hexagonal NaBeP (#187) by ωB97X → volume of the unit cell (3 atoms) 52.79 Å³, volume per atom 17.60 Å³
trigonal LiRaFeF6 (#149) by hybrid DFT (HSE06) → volume of the unit cell 140.2 Å³, number of atoms in the cell 9
rhombohedral TaS2H (#160) by optB88-vdW → volume of the conventional unit cell (hexagonal axes, 12 atoms) 184.0 Å³, volume per atom 15.33 Å³
trigonal RaBa2Sb2 (#164) by r²SCAN+rVV10 → cell volume V 225.3 Å³, number of atoms in the cell 5, volume per atom 45.06 Å³
ScB12 (Fm-3m) by WC → unit-cell volume 400.2 Å³, number of formula units Z 4
Hf4TaN5 (I4/m) by DFT (r2SCAN) → volume of the unit cell (20 atoms) 227.8 Å³
orthorhombic Sr2CdSb2 (#36) by hybrid DFT (HSE06) → conventional cell volume 681.9 Å³, number of atoms in the cell 20
CoCu (P-6m2) by DFT-PBE → unit cell volume 22.90 Å³, number of formula units Z 1, volume per atom 11.45 Å³
cubic Sr2Au6In (#225) by DFT (r2SCAN) → unit-cell volume (Z = 4) 861.1 Å³
AuPd3 (Cmmm) by EAM (force field) → unit-cell volume 122.2 Å³, number of atoms in the cell 8
orthorhombic CsPbI3 (#63) by r²SCAN+rVV10 → volume of the unit cell (Z = 4) 898.6 Å³
tetragonal Cd2HgSSe2 (#119) by PET-OMat-S (machine-learned potential) → cell volume V 346.9 Å³, number of formula units Z 2, volume per atom 28.91 Å³
rhombohedral LuGe3O6H3 (#160) by MACE-MPA-0 (machine-learned potential) (remark: doubtful: it relaxed to a cell whose proportions differ from the given one's by over 8%) → cell volume (hexagonal axes, 39 atoms) 582.1 Å³, volume per atom 14.93 Å³
tetragonal Ca2La2Co (#123) by DFT (r2SCAN) → unit cell volume (Z = 1) 171.4 Å³, volume per atom 34.29 Å³
oldhamite (CaS) by LAK → unit cell volume (Z = 4) 186.3 Å³, volume per atom 23.28 Å³
NaBiSe2 (R-3m) by BLYP+U → cell volume (hexagonal axes, 12 atoms) 352.2 Å³, volume per atom 29.35 Å³
orthorhombic MgZr4N5 (#71) by DFT (r2SCAN) → cell volume (Z = 2) 235.5 Å³
cubic BaF2 (Fm-3m) by r²SCAN, at 300 K with vibrations → cell volume (Z = 4) 242.2 Å³
Bi2O3 (P-4b2) by DFT (r2SCAN) → unit cell volume (20 atoms) 370.9 Å³
RuNiGe4 (R-3m) by DFT-PBE → unit-cell volume (hexagonal axes, 18 atoms) 298.4 Å³, volume per atom 16.58 Å³
Fe4Pt2Pd (I4mm) by DFT-PBEsol → conventional cell volume 180.0 Å³, number of formula units Z 2
monoclinic AgCu3Se2 (#12) by MACE-MPA-0 (machine-learned potential) → unit-cell volume (Z = 4) 432.3 Å³, volume per atom 18.01 Å³
Ca2Mn3O8 (C2/m) by r²SCAN+rVV10 → volume of the unit cell (26 atoms) 295.1 Å³
monoclinic LiFe2O3 (#9) by r²SCAN+U → unit cell volume 262.6 Å³, number of formula units Z 4, volume per atom 10.94 Å³
tetragonal AcZnAsO (#129) by hybrid DFT (HSE06) → cell volume 163.6 Å³, number of formula units Z 2
orthorhombic Ag2BeSiSe4 (#31) by DFT (r2SCAN) → unit cell volume (16 atoms) 359.2 Å³, volume per atom 22.45 Å³
rhombohedral ScAuS2 (#160) by DFT-PBEsol → volume of the conventional unit cell (hexagonal axes, 12 atoms) 237.5 Å³
tetragonal Nb4Ag (#87) by SevenNet-l3i5 (machine-learned potential) → unit-cell volume 183.5 Å³, number of atoms in the cell 10
orthorhombic Ti3VC3 (#63) by SOGGA → unit cell volume (Z = 4) 302.6 Å³
cubic AlCNi3 (#221) by DFT-PBE → unit cell volume (Z = 1) 53.70 Å³, volume per atom 10.74 Å³
antiperovskite Sr3SnO (#221) by DFT-PBEsol → unit cell volume 132.6 Å³, number of atoms in the cell 5
tetragonal CaSrSn2O6 (#121) by MACE-MPA-0 (machine-learned potential) → unit cell volume 266.8 Å³, number of formula units Z 2